DFT results

At the DFT-LDA level, ReV2S6 (space group Cm) (ε = +1.5% along [010], all other strain components zero) shows a N(E) within ~0.2 eV of EF of 0.428 states/eV per atom.
At the LAK level, NbHfF6 (space group Fm-3m) (+1% (111) biaxial strain) shows a N(E) within ~0.2 eV of EF of 1.384 states/eV per atom.
At the DFT (r2SCAN) level, NbTa2AsP2 (space group Amm2) shows a N(E) within ~0.2 eV of EF of 0.160 states/eV per atom.
According to rMS-RPBEl, Pt7Au2 (space group P-31m) has a N(E) within ~0.2 eV of EF of 1.279 states/eV per atom.
According to hybrid DFT (HSE06), AuTa (space group Cmme) (20 GPa) has a N(E) within ~0.2 eV of EF of 0.523 states/eV per atom and an average Fermi velocity of 5.898 10⁵ m/s.
According to DFT (PBEsol), Mn4BC (space group I422) has a N(E) within ~0.2 eV of EF of 1.135 states/eV per atom, a polycrystalline shear modulus in the Voigt-Reuss-Hill approximation of 114.7 GPa, a Young's modulus (Voigt–Reuss–Hill average) of 310.3 GPa, an elastic constant C11 of 583.5 GPa, an elastic constant C12 of 225.6 GPa and an elastic constant C13 of 318.6 GPa.
According to hybrid DFT (HSE06), epsilon-titanium monoxide (+3% (0001) biaxial strain) has a N(E) within ~0.2 eV of EF of 0.079 states/eV per atom, an E_strained − E_unstrained of 27.05 meV atom⁻¹ and an average in-plane stress (tensile positive) of 13.43 GPa.
According to DFT (PBEsol), Au2WTi5 (space group P-4m2) has a N(E) within ~0.2 eV of EF of 0.751 states/eV per atom, a polycrystalline shear modulus in the Voigt-Reuss-Hill approximation of 88.39 GPa, a Young's modulus (Voigt–Reuss–Hill average) of 227.1 GPa, an elastic constant C11 of 324.4 GPa, an elastic constant C12 of 98.24 GPa and an elastic constant C13 of 98.26 GPa.
At the r2SCAN-L level, CuIr4Ti (space group F-43m) shows a N(E) within ~0.2 eV of EF of 1.211 states/eV per atom.
At the SG4 level, the Pt8Ta(001) surface (space group I4/mmm) (7.8 Å thin film) shows a N(E) within ~0.2 eV of EF of 1.077 states/eV per atom.
At the DFT (r2SCAN) level, L12 CrPt3 (space group Pm-3m) (-1.5% biaxial strain in the (110) plane) shows a N(E) within ~0.2 eV of EF of 1.114 states/eV per atom, an average Fermi velocity of 3.516 10⁵ m/s, a spin polarization ratio near the Fermi energy of 51.16 % and a maximum spin magnetic moment on a single atom of 2.896 μB. In the lab, unstrained CrPt3 (Pm-3m) shows an ordered moment of 2.22 μB (for Cr, 300 K, ordered alloy).
According to DFT (r2SCAN), CoPdNi2In (space group P3m1) has a N(E) within ~0.2 eV of EF of 0.718 states/eV per atom, a spin polarization ratio near the Fermi energy of -55.28 % and a maximum spin magnetic moment on a single atom of 2.113 μB.
At the AM05 level, NiPtHf2Si4 (space group Pm) (+1.5% (001) biaxial strain) shows a N(E) within ~0.2 eV of EF of 0.312 states/eV per atom, an E_strained − E_unstrained of 4.780 meV atom⁻¹ and an average in-plane stress (tensile positive) of 3.454 GPa.
According to DFT (PBEsol), ZnPtSr (space group P6_3/mmc) (constrained to the BaPtZn lattice) (remark: doubtful) has a N(E) within ~0.2 eV of EF of 0.412 states/eV per atom.
At the DFT (r2SCAN) level, InMoNbC (space group P-3m1) shows a N(E) within ~0.2 eV of EF of 0.502 states/eV per atom.
At the hybrid DFT (HSE06) level, MgTiPdIn (space group F-43m) shows a N(E) within ~0.2 eV of EF of 0.405 states/eV per atom, an average Fermi velocity of 5.076 10⁵ m/s, a polycrystalline shear modulus in the Voigt-Reuss-Hill approximation of 29.78 GPa, a Young's modulus (Voigt–Reuss–Hill average) of 81.50 GPa, an elastic constant C11 of 117.7 GPa and an elastic constant C12 of 95.95 GPa.
According to v2-sregTM, the Cr3C(010) surface (space group Pnma) (16.5 Å thin film) has a N(E) within ~0.2 eV of EF of 0.904 states/eV per atom.
At the WC level, ZrAuAg2 (space group Pmm2) shows a N(E) within ~0.2 eV of EF of 0.622 states/eV per atom and an average Fermi velocity of 4.501 10⁵ m/s.
At the SCAN level, YB2C2 (space group P4/mbm) shows a N(E) within ~0.2 eV of EF of 0.173 states/eV per atom.
At the hybrid DFT (HSE06) level, Co3WNb (space group Cc) shows a N(E) within ~0.2 eV of EF of 0.476 states/eV per atom.
At the DFT (PBEsol) level, GaTl2Zr (space group I4/mmm) shows a N(E) within ~0.2 eV of EF of 0.340 states/eV per atom and an average Fermi velocity of 6.876 10⁵ m/s.
At the DFT (r2SCAN) level, the Cr6ZrGe6(10-11) surface (space group P6/mmm) (7.6 Å thin film) (remark: doubtful) shows a N(E) within ~0.2 eV of EF of 0.621 states/eV per atom, a spin polarization ratio near the Fermi energy of 12.79 % and a maximum spin magnetic moment on a single atom of 3.072 μB.
At the BEEF-vdW level, the Cu3YSr2O6(101) surface (space group P4/mmm) (3.6 Å thin film) shows a N(E) within ~0.2 eV of EF of 1.273 states/eV per atom.
At the DFT (PBEsol) level, GaHfSc (space group P4/nmm) (constrained to the ScHfSn lattice) shows a N(E) within ~0.2 eV of EF of 0.907 states/eV per atom.